According to r²SCAN+U, Sr2CoPoO6 [P21/c] has an absolute local spin moment on Co including SOC of 2.56 μB.
According to r²SCAN+U, Cs2TlNiOF5 [I4mm] has an absolute local spin moment on Ni including SOC of 1.71 μB.
At the r²SCAN+rVV10 level, Tl3PaPu3Se8 [R-3m] shows an absolute local spin moment on Pa including SOC of 0.80 μB and an absolute local spin moment on Pu including SOC of 4.67 μB.
At the DFT (r2SCAN) level, NaSr2IrO6 [P21/c] shows an absolute local spin moment on Ir including SOC of 0.68 μB.
According to DFT (r2SCAN), Li2UV2Se6 [C2/m] has an absolute local spin moment on U including SOC of 1.62 μB, an absolute local spin moment on V including SOC of 2.04 μB and a total m_s (with SOC) of 5.93 μB per formula unit.
At the DFT (r2SCAN) level, Mn4AuS8 [F-43m] shows an absolute local spin moment on Mn including SOC of 3.32 μB and a total m_s (with SOC) of 13.00 μB per formula unit.
According to DFT (r2SCAN), ThIr3B2 [P6/mmm] has an absolute local spin moment on Th including SOC of 0.14 μB.
At the DFT (r2SCAN) level, La2TiIr4P3 [P-4m2] shows an absolute local spin moment on Ti including SOC of 0.00 μB.